AlRuO3 (space group P2/c) by r2SCAN → density 6.11 g/cm³, energy above competing phases 132 meV/atom, cohesive energy 5.74 eV/atom
V4Si2C (space group Pbam) by r2SCAN → mean Bader charge (V) 0.97 e, mean Bader charge (Si) -1.01 e, mean Bader charge (C) -1.85 e
K3Na2LiTeO6 (space group Cc) by r2SCAN → bulk over shear modulus 1.85, longitudinal sound speed 5.44 km/s, transverse sound speed 3.05 km/s, mean sound speed 3.39 km/s, Debye temperature 417 K, minimum lattice thermal conductivity 1.1 W/(m K)
Sr3Sc4O9 (space group R3) by r2SCAN → depth of the self-trapped electron's level 1.52 eV, electron self-trapping energy 0.51 eV, depth of the level of an electron self-trapped on Sc 1.52 eV
Ti3NbAu2C2 (space group P3m1) by r2SCAN → formation energy -0.67 eV/atom
Pd2Pt2Al (space group I4/mmm) by PET-OMat-S (machine-learned potential) (remark: without LO-TO splitting) → highest zone-center phonon 329 cm-1
luzonite-type InGa3N4, N-on-In antisite, chemical potential limit: equilibrium with host decomposition phases by r²SCAN with HSE06 band edges (remark: further charges may be stable) → formation energy with Fermi level in mid gap 6.40 eV
SnGeSeTe (space group R3m) by PBEsol0 → computed band gap 1.17 eV
RbScS2 (space group R-3m), n-type carriers by HSE06 + SOC → highest power factor over relaxation time (300 K) 13 ×10¹⁰ W/(m K² s), highest power factor over relaxation time (600 K) 36 ×10¹⁰ W/(m K² s), highest power factor over relaxation time (900 K) 64 ×10¹⁰ W/(m K² s)
CaSc3Pt8 (space group R3m) by r2SCAN → unscreened plasma energy of free electrons 3.45 eV, lowest plasmon 21.02 eV, plasmonic quality −ε1/ε2 at 633 nm 0.07, sunlight absorbed by an opaque piece 37 %, daylight through a 10 nm film 14 %, width of hyperbolic range 0.00 eV
La6FeTe2 (space group P-62m) by r²SCAN+rVV10 → density 6.86 g/cm³
Ag3NbO4 (space group I-42m) by M06-2X → computed band gap 4.87 eV
AgCuTl2Te4 (space group I-4), in the AgCuIn2Te4 lattice by HISS+SOC (remark: doubtful: so small a gap may close between the k-points) → computed band gap 0.09 eV
RbAg2As3Se6 (space group P2_1/c) by r²SCAN+rVV10 → nearest neighbours (As–Se) 2.36 Å, nearest neighbours (Ag–Se) 2.57 Å, nearest neighbours (Rb–Se) 3.52 Å
MgSi5 (space group P4/nmm) by r2SCAN → density 2.63 g/cm³, energy above competing phases 364 meV/atom, cohesive energy 3.86 eV/atom, states at Fermi level 0.44 per eV per atom
SrCu3Zr4O12 (space group Im-3) by r²SCAN+U → energy above hull 58 meV/atom, density 5.83 g/cm³
Ba3NiSn2O9 (space group P-3m1), Sn-119 Mossbauer data by r2SCAN → isomer shift against CaSnO3 or SnO2 (Sn) 0.11 mm/s, quadrupole splitting (Sn) 0.04 mm/s, field gradient Vzz (Sn) -0.44 ×10²¹ V/m², field gradient's asymmetry (Sn) 0.00
YAgAu2 (space group Pmmn) by r2SCAN → bulk modulus 101 GPa
Mn2Si2O7 (space group Cmcm) by r²SCAN+U → bulk over shear modulus 2.48, longitudinal sound speed 6.56 km/s, transverse sound speed 3.36 km/s, mean sound speed 3.76 km/s, Debye temperature 488 K, minimum lattice thermal conductivity 1.4 W/(m K)
Ag2AuV3S6 (space group P-62m) by r2SCAN → formation energy -0.82 eV/atom
C10H24BrN2NaO5 (space group C2), electrons by HSE06 + SOC → Seebeck coefficient at 900 K (doping 1e+18 per cm³) -742 μV/K, Seebeck coefficient at 900 K (doping 1e+19 per cm³) -544 μV/K, Seebeck coefficient at 900 K (doping 1e+20 per cm³) -348 μV/K, Seebeck coefficient at 900 K (doping 1e+21 per cm³) -166 μV/K
Mg3Fe4V6O24 (space group P-1) by HSE06 → computed band gap 3.69 eV
(011) NbVCr surface (space group Imma), VCr2-terminated, with Nb beneath and, on the other side, Nb-terminated, with V beneath by r2SCAN → mean surface energy 2.96 J/m², mean tensile surface stress averaged over directions 1.4 N/m
U2NiC2 (space group I4/mmm), (110) surface by r2SCAN (remark: on (110), next to Ni and U) → energy of H2's fragments side by side in r2SCAN -0.97 eV